Calculated properties

tetragonal Be2 Hg1 Se1 Te2 (I$\bar{4}$m2)
functional: PBE
unit-cell volume (Z = 2): 298.9 Å³

Y6AlGaN2 (Fm-3m)
functional: HSE12+SOC
unit-cell volume: 853.2 Å³
number of atoms in the cell: 40

tetragonal Ba1 Ga6 Ir1 (P4/mmm)
functional: SG4
unit-cell volume (Z = 1): 156.5 Å³
volume per atom: 19.56 Å³

orthorhombic H3 Li4 N3 Zn1 (Imm2)
functional: r2SCAN
unit-cell volume: 176.2 Å³
number of atoms in the cell: 22

rhombohedral N8 Si3 Zr3 (R3)
functional: PET-OMat-S (machine-learned potential)
unit-cell volume (hexagonal axes): 505.9 Å³
number of atoms in the cell: 42
volume per atom: 12.05 Å³

ZnTiO3 (Pm-3m)
functional: PBE
unit-cell volume: 56.68 Å³
number of formula units Z: 1

MnFe2Rh (I4/mmm)
functional: PBEsol
remark: doubtful
unit-cell volume: 94.75 Å³
number of atoms in the cell: 8

KNaSe (P4/nmm)
functional: LDA
unit-cell volume (Z = 2): 159.0 Å³

trigonal Cd3 S4 Zn1 (P3m1)
functional: PET-OMAD-S (machine-learned potential)
unit-cell volume: 186.7 Å³
number of formula units Z: 1

monoclinic Li1 Lu2 Nb1 O6 (P2$_1$/c)
functional: r2SCAN+D3(BJ)
unit-cell volume (Z = 2): 227.1 Å³

monoclinic Ag2 Co2 Cu1 Ir1 (C2/m)
functional: PET-OMat-S (machine-learned potential)
unit-cell volume: 341.3 Å³
number of formula units Z: 4

Y6ScSe8 (Fm-3m)
functional: r2SCAN+rVV10
unit-cell volume: 1479 Å³
number of atoms in the cell: 60
volume per atom: 24.65 Å³

tetragonal Cd1 Mg5 N2 P2 (P4/mmm)
functional: r2SCAN+rVV10
unit-cell volume: 148.7 Å³
number of atoms in the cell: 10

tetragonal Ag1 Au1 Si1 Te4 Zn1 (I$\bar{4}$)
functional: PET-OMat-S (machine-learned potential)
unit-cell volume: 489.1 Å³
number of atoms in the cell: 16

Li2PbTa2O7 (I4/mmm)
functional: PBEsol
unit-cell volume: 284.7 Å³
number of formula units Z: 2
volume per atom: 11.86 Å³

monoclinic Cd1 Ge1 O5 Sn1 (C2/c)
functional: r2SCAN+D3(BJ)
unit-cell volume: 402.8 Å³
number of formula units Z: 4
volume per atom: 12.59 Å³